With DFT (PBEsol), we obtain for Al1 Sc2 Si2 (space group Immm) a magnetic moment per atom of 0.0 μB per atom.
With PBE0, we obtain for Ba2 Co1 O4 (space group P21/c) a magnetic moment per atom of 0.0 μB per atom.
With r²SCAN+rVV10, we obtain for Cu2 Sc1 (space group I4/mmm) a magnetic moment per atom of 0.0 μB per atom.
Calculations on I1 Li3 O1 (space group P63/mmc) with DFT (PBE) yield a magnetic moment per atom of 0.0 μB per atom.
With optB86b-vdW, we obtain for I2 O2 Sb1 Y1 (space group Cm) a magnetic moment per atom of 0.0 μB per atom.
With DFT (r2SCAN), we obtain for KLiSe (space group P4/nmm) a magnetic moment per atom of 0.0 μB per atom.
Calculations on Cd1 In37 Rh5 Zn1 (space group P4) with DFT (r2SCAN) yield a magnetic moment per atom of 0.0 μB per atom.
Calculations on NbWO2Cl4 (space group C2/m) with r²SCAN+rVV10 yield a magnetic moment per atom of 0.0 μB per atom.
Calculations on CaYAlO4 (space group Aem2) with DFT (r2SCAN) yield a magnetic moment per atom of 0.0 μB per atom.
Calculations on K1 Li1 O4 S1 (space group P63) with DFT (r2SCAN) yield a magnetic moment per atom of 0.0 μB per atom.
Calculations on CsTi2Se3S (space group R-3m) with DFT (PBE) yield a magnetic moment per atom of 0.0 μB per atom.
Calculations on Ag2 Ir1 Pt1 (space group P4/mmm) with DFT (PBEsol) yield a magnetic moment per atom of 0.1 μB per atom.
With DFT (r2SCAN), we obtain for As1 K1 Mn1 (space group P4/nmm) a magnetic moment per atom of 0.0 μB per atom.
With DFT (r2SCAN), we obtain for Zn2AlSbN4 (space group Pmn21) a magnetic moment per atom of 0.0 μB per atom.
Calculations on F6 Na1 Nb1 (space group C2/m) with r²SCAN+U yield a magnetic moment per atom of 0.0 μB per atom.
Calculations on Ba1 Sn1 (space group Cmcm) with DFT (PBE) yield a magnetic moment per atom of 0.0 μB per atom.
With DFT (r2SCAN), we obtain for Al1 O2 Rb1 (space group Fd-3m) a magnetic moment per atom of 0.0 μB per atom.
With DFT (PBE), we obtain for O4 Rh1 Ta1 (space group I41md) a magnetic moment per atom of 0.0 μB per atom.
Calculations on C2 Cu1 N2 Tl1 (space group P21/c) with DFT (r2SCAN) yield a magnetic moment per atom of 0.0 μB per atom.
With DFT (r2SCAN), we obtain for Nb5 Se4 (space group I4/m) a magnetic moment per atom of 0.0 μB per atom.
Calculations on CaMnSn (space group P4/nmm) with r²SCAN+rVV10 yield a magnetic moment per atom of 0.0 μB per atom.
With DFT (r2SCAN), we obtain for Cu6 Y2 Zn11 (space group R-3m) a magnetic moment per atom of 0.0 μB per atom.
Calculations on P2 Se6 Tb1 Tl1 (space group P21) with HSE06+D3 (remark: 4f moments left out) yield a magnetic moment per atom of 0.0 μB per atom.
Calculations on Ba3 Fe1 I4 Te2 (space group P42/m) with r²SCAN+rVV10 yield a magnetic moment per atom of 0.0 μB per atom.